Fe₆GaGe (P4/mmm)
functional: DFT-r2SCAN
plasma energy: 5.71 eV
RMS Fermi velocity: 5.34 ×10⁵ m/s
product of electrical resistivity ρ and carrier mean free path λ: 10.0 ×10⁻¹⁶ Ω m²
ωp,min: 5.27 eV
maximum plasma frequency: 5.92 eV
ρλ along the most favorable axis: 9.81 ×10⁻¹⁶ Ω m²

Sr₅AuZn₂ (I4/mcm)
functional: DFT-r2SCAN
plasma energy: 2.25 eV
RMS Fermi velocity: 2.88 ×10⁵ m/s
product of electrical resistivity ρ and carrier mean free path λ: 30.8 ×10⁻¹⁶ Ω m²
ωp,min: 1.82 eV
maximum plasma frequency: 2.43 eV
ρλ along the most favorable axis: 27.0 ×10⁻¹⁶ Ω m²

MnIrCuGa (F-43m)
functional: DFT-r2SCAN
plasma energy: 4.47 eV
RMS Fermi velocity: 5.86 ×10⁵ m/s
product of electrical resistivity ρ and carrier mean free path λ: 14.8 ×10⁻¹⁶ Ω m²

Lu₃Cu₄Ge₄ (Immm)
functional: DFT-r2SCAN
plasma energy: 3.30 eV
RMS Fermi velocity: 6.28 ×10⁵ m/s
product of electrical resistivity ρ and carrier mean free path λ: 30.1 ×10⁻¹⁶ Ω m²
ωp,min: 2.63 eV
maximum plasma frequency: 4.04 eV
ρλ along the most favorable axis: 22.0 ×10⁻¹⁶ Ω m²

YHfAg₆ (Pmm2)
functional: DFT-r2SCAN
plasma energy: 3.86 eV
RMS Fermi velocity: 4.90 ×10⁵ m/s
product of electrical resistivity ρ and carrier mean free path λ: 17.8 ×10⁻¹⁶ Ω m²
ωp,min: 3.35 eV
maximum plasma frequency: 4.53 eV
ρλ along the most favorable axis: 13.2 ×10⁻¹⁶ Ω m²

Zr₃Ge (P4₂/n)
functional: DFT-r2SCAN
plasma energy: 1.50 eV
RMS Fermi velocity: 1.34 ×10⁵ m/s
product of electrical resistivity ρ and carrier mean free path λ: 32.2 ×10⁻¹⁶ Ω m²
ωp,min: 1.35 eV
maximum plasma frequency: 1.76 eV
ρλ along the most favorable axis: 24.0 ×10⁻¹⁶ Ω m²

MgRh₄ (I4/m)
functional: DFT-r2SCAN
plasma energy: 3.53 eV
RMS Fermi velocity: 2.68 ×10⁵ m/s
product of electrical resistivity ρ and carrier mean free path λ: 12.3 ×10⁻¹⁶ Ω m²
ωp,min: 3.36 eV
maximum plasma frequency: 3.86 eV
ρλ along the most favorable axis: 10.3 ×10⁻¹⁶ Ω m²

LaRhPtAl5 (Imm2)
functional: DFT-r2SCAN
plasma energy: 4.75 eV
RMS Fermi velocity: 6.99 ×10⁵ m/s
product of electrical resistivity ρ and carrier mean free path λ: 16.5 ×10⁻¹⁶ Ω m²
ωp,min: 3.89 eV
maximum plasma frequency: 5.26 eV
ρλ along the most favorable axis: 13.4 ×10⁻¹⁶ Ω m²

Y3Sb2As (P-3m1)
functional: r²SCAN+rVV10
plasma energy: 2.27 eV
RMS Fermi velocity: 7.03 ×10⁵ m/s
product of electrical resistivity ρ and carrier mean free path λ: 67.5 ×10⁻¹⁶ Ω m²
ωp,min: 2.20 eV
maximum plasma frequency: 2.31 eV
ρλ along the most favorable axis: 65.4 ×10⁻¹⁶ Ω m²

Mg2Ir2Ge (P4/mbm)
functional: DFT-r2SCAN
plasma energy: 4.59 eV
RMS Fermi velocity: 4.99 ×10⁵ m/s
product of electrical resistivity ρ and carrier mean free path λ: 13.8 ×10⁻¹⁶ Ω m²
ωp,min: 3.36 eV
maximum plasma frequency: 6.37 eV
ρλ along the most favorable axis: 7.65 ×10⁻¹⁶ Ω m²

BaIn4Sn2 (Cmmm)
functional: DFT-r2SCAN
plasma energy: 4.59 eV
RMS Fermi velocity: 7.35 ×10⁵ m/s
product of electrical resistivity ρ and carrier mean free path λ: 18.7 ×10⁻¹⁶ Ω m²
ωp,min: 3.97 eV
maximum plasma frequency: 5.59 eV
ρλ along the most favorable axis: 13.7 ×10⁻¹⁶ Ω m²

CeY₂Cu₂Al₇ (R-3m)
functional: DFT-r2SCAN
plasma energy: 3.10 eV
RMS Fermi velocity: 3.89 ×10⁵ m/s
product of electrical resistivity ρ and carrier mean free path λ: 21.5 ×10⁻¹⁶ Ω m²
ωp,min: 2.39 eV
maximum plasma frequency: 3.39 eV
ρλ along the most favorable axis: 17.9 ×10⁻¹⁶ Ω m²